| Formula | Space group | System | Functional | Remark | Result |
|---|---|---|---|---|---|
| monoclinic C10H8N6 | P21 | at 0.5 GPa | HLE16 | doubtful | electron effective mass m* 8.40 m_0 |
| BAs(110) on BaMg2Bi2(0001) | - | - | r²SCAN+rVV10 with HSE06 band edges | - | conduction band offset Ec(film) − Ec(substrate) 0.67 eV |
| FePd6Bi | Fm-3m | - | r²SCAN + SOC | - | Pd orbital moment for magnetization along [1 −1 0] 0.013 μB |
| Cd4TeSe3 | R3m | (10-116) surface, ending in Cd4TeSe3 over Cd4TeSe3, from the bulk band edges | r²SCAN+rVV10 | - | surface electron affinity χ 4.91 eV |
| triclinic dichloroquinacridone | P-1 | - | r²SCAN+rVV10 | - | stiffness matrix element C24 6.3 GPa; stiffness matrix element C25 -3.3 GPa; stiffness matrix element C26 -19.9 GPa; stiffness matrix element C34 9.6 GPa; stiffness matrix element C35 0.5 GPa; stiffness matrix element C36 -3.4 GPa |
| K3V3O8 | P-3m1 | - | r²SCAN+U | - | bandgap pressure coefficient αP -16.8 meV/GPa; calculated dE_g/d ln V 0.98 eV; calculated volume deformation potential of the minimum direct band gap 0.94 eV; relative change in magnetic moment per unit volumetric strain, (dM/M)/(dV/V) 0.08; B 58.3 GPa |
| triclinic C20H22CdN8O6 | P-1 | - | r²SCAN+rVV10 | - | ratio of bulk modulus to shear modulus 2.37; P-wave velocity VP 3.55 km/s; shear wave velocity 1.84 km/s; vm 2.06 km/s; Debye temperature θD 290 K; amorphous limit of the lattice thermal conductivity 0.90 W m-1 K-1 |
| rhombohedral Co8CrZr3 | R3m | - | DFT (r2SCAN) | - | plasma frequency 2.42 eV; root mean square (RMS) electron velocity on the Fermi surface 1.72 ×10⁵ m/s; ρ·λ 16.8 ×10⁻¹⁶ Ω m²; smallest intraband plasma frequency 1.89 eV; largest principal value of ωp 2.65 eV; resistivity scaling figure of merit ρλ for the best axis 15.0 ×10⁻¹⁶ Ω m² |
| triclinic Rb2Pu3O14Te2 | P-1 | - | r²SCAN+U | - | absolute local spin moment on Pu including SOC 1.55 μB; total spin moment M_spin with spin–orbit coupling (SOC) 5.60 μB per formula unit |
| tetragonal Au2Mg3 | I4/mmm | - | DFT (r2SCAN) | - | CIELAB lightness L* 92; a* (CIELAB colour) -1; b* value -2; chroma (C*ab) 2 |
| RbNaLiBi | R3m | - | r²SCAN+rVV10 | - | E_form -0.50 eV per atom |
| Sc2MgAu4In | R-3m | - | DFT (r2SCAN) | - | shear modulus of elasticity 33.4 GPa; tensile modulus 90.9 GPa; Poisson ratio (ν) 0.36; ρ_calc 11.2 g/cm³; B 110 GPa; A^U 1.7 |
| Pt4Ag | R-3m | - | EAM (force field) | - | lowest ω_opt(Γ) (< 0 if imaginary) 38.85 cm⁻¹ |
| monoclinic InBiSr2O6 | P21/c | - | r²SCAN + SOC | - | intrinsic Seebeck coefficient along the direction of highest electrical conductivity at 900 K -726 μV/K; intrinsic S at T = 900 K along the principal axis with the smallest σ -686 μV/K |
| monoclinic Ga4In2Te5Se | Cm | - | DFT (LDA) | doubtful: it includes the strain energy of another functional's geometry | E_form -0.32 eV per atom |
| FeNiP | I-4m2 | - | DFT (r2SCAN) | - | shear modulus of elasticity 79.1 GPa; tensile modulus 200 GPa; Poisson ratio (ν) 0.27; ρ_calc 6.66 g/cm³; B 143 GPa; A^U 0.06 |